{"compound": "SrIrIn4", "space_group": "Pmma", "method": "r²SCAN", "unscreened Drude ħω_p [eV]": 3.43, "minimum principal-axis bare plasma energy ħω_p,min [eV]": 2.95, "energy of the lowest-lying plasmon [eV]": 12.30, "solar-weighted absorptance of an optically thick sample [%]": 43, "visible light transmission (VLT) through a 10 nm film [%]": 15, "width of the hyperbolic frequency range [eV]": 0.00}
{"compound": "Pd4Pt2Ag", "space_group": "R-3m", "method": "r²SCAN", "unscreened Drude ħω_p [eV]": 6.34, "minimum principal-axis bare plasma energy ħω_p,min [eV]": 5.14, "plasmonic figure of merit −ε′/ε″ at 633 nm": 0.89, "solar-weighted absorptance of an optically thick sample [%]": 25, "visible light transmission (VLT) through a 10 nm film [%]": 23, "width of the hyperbolic frequency range [eV]": 0.00}
{"compound": "PdPtB", "space_group": "Fdd2", "method": "r²SCAN", "unscreened Drude ħω_p [eV]": 4.23, "minimum principal-axis bare plasma energy ħω_p,min [eV]": 3.36, "energy of the lowest-lying plasmon [eV]": 19.54, "plasmonic figure of merit −ε′/ε″ at 633 nm": 0.10, "solar-weighted absorptance of an optically thick sample [%]": 42, "visible light transmission (VLT) through a 10 nm film [%]": 29}
{"compound": "MgAgZn", "space_group": "P-6m2", "method": "r²SCAN", "unscreened Drude ħω_p [eV]": 7.59, "minimum principal-axis bare plasma energy ħω_p,min [eV]": 6.79, "energy of the lowest-lying plasmon [eV]": 10.50, "plasmonic figure of merit −ε′/ε″ at 633 nm": 1.3, "solar-weighted absorptance of an optically thick sample [%]": 21, "visible light transmission (VLT) through a 10 nm film [%]": 24}